r2SCAN+rVV10 run on amorphous Si0.91Zr0.09O0.8N0.8 (remark: a learned potential made the glass) finished: vibrational entropy at 300 K = 1.47 k_B per atom, ZPE = 105 meV per atom